Simulation summary

* CoPd (R-3m): r2SCAN with spin–orbit coupling magneto-crystalline anisotropy energy density K_MCA 2.98 MJ/m³, magnetic anisotropy ΔE 0.49 meV per magnetic atom, anisotropy field B_a 7.5 T, hardness parameter κ 1.94, theoretical maximum energy product 197 kJ/m³, spin magnetization μ₀M 1.00 T [measured: CoPd (phase not stated): saturation moment per atom 1.16 μB]
* YMn4C4 (I4/m), (130) surface: r2SCAN work function 3.64 eV
* AlSiS (R-3m), at 2 GPa: optB88-vdW calculated minimum vertical band gap 1.534 eV
* LaMnCoP2 (F222): SOGGA (remark: doubtful: it includes the strain energy of another functional's geometry) enthalpy of formation -1.09 eV atom⁻¹
* YTaGe (I4/mmm): r2SCAN net spin moment 0.00 μB/atom
* GaAl3As2PSb (Cm): LDA electron effective mass m* 0.15 m_e
* ZrReS4 (C2/m), two-dimensional structure, 2L: HSE06 calculated minimum vertical band gap 0.391 eV
* sulfur mononitride (P21/c), at 3 GPa: r2SCAN+D3(BJ) atomic volume 14.7 Å^3/atom
* ZrPdAs (Pmmn), (010) surface: r2SCAN work function 4.31 eV
* Ba3P2O2Se6 (P-3m1): DD-RSH-CAM+SOC calculated minimum vertical band gap 2.590 eV
* Mg2Sn3S3Se2 (R-3m): PBEsol atomic volume 22.5 Å^3/atom
* half-Heusler NbRuSb: r2SCAN a-axis lattice thermal conductivity at 300 K (r2SCAN, phonon BTE) 23.48 W/mK, κ_lat,b (300 K, BTE, r2SCAN) 23.48 W/mK, lattice thermal conductivity along the c axis at 300 K (BTE, r2SCAN) 23.48 W/mK, Λ_50 at 300 K (phonon BTE, r2SCAN) 68.3 nm, isotropic average of the lattice thermal conductivity tensor at 300 K without isotopic disorder (phonon Boltzmann equation, r2SCAN meta-GGA) 24.31 W/mK, fractional four-phonon contribution to the inverse lifetime of heat-carrying phonons at 300 K from Boltzmann transport theory at the r2SCAN level 3.6 %